Calculated properties

| Formula | Symmetry | System | Theory | Remark | Formation energy with Fermi level in mid gap [eV] |
|---|---|---|---|---|---|
| Ba<sub>3</sub>(AsO<sub>4</sub>)<sub>2</sub> (barium arsenate) | R-3m, rhombohedral | Mo dopant on an As site (Mo<sub>As</sub>), under the most favorable growth conditions for the defect | r2SCAN with HSE06 band edges | - | -0.61 |
| In<sub>2</sub>TeO<sub>6</sub> (indium tellurate) | P321, trigonal | Cr dopant on an In site (Cr<sub>In</sub>), Wyckoff position 3f (0.71, 0, 0.5), growth conditions most favorable for the defect | r2SCAN with HSE06 band edges | further charges may be stable | -0.11 |
| YBaKSi<sub>2</sub>O<sub>7</sub> | P2<sub>1</sub>/c, monoclinic | H interstitial defect (H<sub>i</sub>), under the most favorable growth conditions for the defect | r2SCAN with HSE06 band edges | - | 1.58 |
| GaMg<sub>2</sub>AgS<sub>4</sub> | I-42m, tetragonal | F dopant on a S site (F<sub>S</sub>), under the most favorable growth conditions for the defect | r2SCAN with HSE06 band edges | - | 1.70 |
| BiYO<sub>4</sub> | P2/c, monoclinic | Zr dopant on an Y site (Zr<sub>Y</sub>), at the chemical potentials of the host's decomposition phases | r2SCAN with HSE06 band edges | further charges may be stable | -0.32 |
| YCuW2O8 | P-1 | Pm on Y's site, in the growth that favours it most | r2SCAN with HSE06 band edges | - | 0.17 |
| ScAl3N4 | Cm | Al on Sc's site, in the growth that favours it most | r2SCAN with HSE06 band edges | further charges may be stable; Its formation energy is below zero at every Fermi level, so either the crystal takes up this defect in bulk, or a competing phase that would limit it isn't listed | -1.32 |
| CdMgTe<sub>2</sub> | Pmn2<sub>1</sub>, orthorhombic | native Te interstitial (Te<sub>i</sub>), under the most favorable growth conditions for the defect | r2SCAN+rVV10 with HSE06 band edges | further charges may be stable | 1.40 |
| InBiS<sub>3</sub> | Pnma, orthorhombic | vanadium dopant on an In site, under the most favorable growth conditions for the defect | r2SCAN+rVV10 with HSE06 band edges | - | 0.52 |
| Cu<sub>2</sub>SrGeSe<sub>4</sub> | Ama2, orthorhombic | missing Se atom (V<sub>Se</sub>), 4b (0.25 0.39 0.26), allowed μ<sub>i</sub> giving the lowest defect E<sub>form</sub> | r2SCAN with HSE06 band edges | further charges may be stable | 1.24 |
| CdAg<sub>2</sub>SiS<sub>4</sub> | Pmn2<sub>1</sub>, orthorhombic | missing Ag atom (V<sub>Ag</sub>), under the most favorable growth conditions for the defect | r2SCAN with HSE06 band edges | further charges may be stable | -0.01 |
| Zn3SeS2 | Cc | interstitial H, in the growth that favours it most | r2SCAN with HSE06 band edges | - | 2.10 |
| GaScSr<sub>2</sub>S<sub>5</sub> | Cmc2<sub>1</sub>, orthorhombic | missing Sc atom (V<sub>Sc</sub>), under the most favorable growth conditions for the defect | r2SCAN with HSE06 band edges | further charges may be stable | 1.59 |
| cubic yttrium oxide | - | Sr dopant on an Y site (Sr<sub>Y</sub>), Wyckoff position 8a at (0, 0, 0), chemical potentials most favourable to the defect | r2SCAN with HSE06 band edges | further charges may be stable | -0.01 |
| SrCa3Ge2 | Pmc21 | Sr vacancy, in the growth that favours it most | r2SCAN with HSE06 band edges | further charges may be stable | 1.47 |
| Sr3O(CO4) | I4/mcm | interstitial H, in the growth that favours it most | r2SCAN with HSE06 band edges | - | 1.99 |